formula & space group & case & method & result \\
\hline
Hf2ZrNi9 & P63/mmc & - & r²SCAN & formation energy from the elements -0.5 eV/atom \\
(100) ZnY$_3$N surface & Cmcm & film thickness 3.5 Å & r²SCAN & surface energy σ 1.0 J/m2 \\
V$_2$OF$_5$ & C2 & - & r2SCAN+U & convex hull distance ΔE$_{hull}$ 0.0 meV per atom; ρ 3.51 g/cm^3 \\
Lu3Ni2Ge3 & Cmcm & - & r²SCAN & ε$_2$ at 3 eV excluding the intraband (Drude) term 12; ε$_2$ at 5 eV excluding the intraband (Drude) term 9.2 \\